CsErZnSe3 (Cmcm) was studied in r²SCAN+rVV10 and r²SCAN, where its strongest infrared line equals 129 cm-1, its strongest infrared line's intensity equals 316 km/mol, its total infrared intensity equals 956 km/mol and its highest polar longitudinal frequency equals 247 cm-1.

orthorhombic SrCa3S4 (Cmmm, orthorhombic) was studied in DFT-r2SCAN, where its strongest infrared line equals 204 cm-1, its strongest infrared line's intensity equals 907 km/mol, its total infrared intensity equals 3373 km/mol and its highest polar longitudinal frequency equals 336 cm-1.

Within DFT-r2SCAN, trigonal Ba3Ga3TaSi2O14 (P321, trigonal) is found to have a strongest infrared line of 870 cm-1, a strongest infrared line's intensity of 2255 km/mol, a total infrared intensity of 17315 km/mol and a highest polar longitudinal frequency of 1028 cm-1.

orthorhombic Bi3AlS6 (Cmc21, orthorhombic) was studied in r²SCAN+rVV10 and r²SCAN, where its strongest infrared line equals 72 cm-1, its strongest infrared line's intensity equals 1435 km/mol, its total infrared intensity equals 8377 km/mol and its highest polar longitudinal frequency equals 480 cm-1.

monoclinic Ba2SnS4 (P21/c, monoclinic) was studied in r²SCAN+rVV10 and r²SCAN, where its strongest infrared line equals 186 cm-1, its strongest infrared line's intensity equals 220 km/mol, its total infrared intensity equals 2148 km/mol and its highest polar longitudinal frequency equals 384 cm-1.

Within DFT-r2SCAN, hexagonal RbMgF3 is found to have a strongest infrared line of 443 cm-1, a strongest infrared line's intensity of 372 km/mol, a total infrared intensity of 1094 km/mol and a highest polar longitudinal frequency of 535 cm-1.

Within r²SCAN+rVV10 and r²SCAN, orthorhombic SnBr2 (Pnma, orthorhombic) is found to have a strongest infrared line of 50 cm-1, a strongest infrared line's intensity of 244 km/mol, a total infrared intensity of 571 km/mol and a highest polar longitudinal frequency of 185 cm-1.

rhombohedral CsZr2(AsO4)3 (R-3c, rhombohedral) was studied in DFT-r2SCAN, where its strongest infrared line equals 807 cm-1, its strongest infrared line's intensity equals 6461 km/mol, its total infrared intensity equals 18315 km/mol and its highest polar longitudinal frequency equals 995 cm-1.

orthorhombic RbLiCl2 (Cmcm, orthorhombic) was studied in r²SCAN+rVV10 and r²SCAN, where its strongest infrared line equals 305 cm-1, its strongest infrared line's intensity equals 200 km/mol, its total infrared intensity equals 678 km/mol and its highest polar longitudinal frequency equals 426 cm-1.

Within r²SCAN and HSE06, Mg2MnN3 (Cmc21) is found to have a strongest infrared line of 726 cm-1, a strongest infrared line's intensity of 1929 km/mol, a total infrared intensity of 7092 km/mol and a highest polar longitudinal frequency of 895 cm-1.

orthorhombic Mg4Se3S (Pmn21, orthorhombic) was studied in r²SCAN+rVV10 and r²SCAN, where its strongest infrared line equals 266 cm-1, its strongest infrared line's intensity equals 540 km/mol, its total infrared intensity equals 2510 km/mol and its highest polar longitudinal frequency equals 383 cm-1.

orthorhombic InAlS3 (Cmc21, orthorhombic) was studied in r²SCAN+rVV10 and r²SCAN, where its strongest infrared line equals 305 cm-1, its strongest infrared line's intensity equals 848 km/mol, its total infrared intensity equals 2453 km/mol and its highest polar longitudinal frequency equals 426 cm-1.